DFT results

Within PBEsol, calcium ruthenium iridium oxide (Ca2RuIrO6) (C2/m) (remark: doubtful) is found to have a volume of the conventional unit cell (20 atoms) of 220.2 Å³.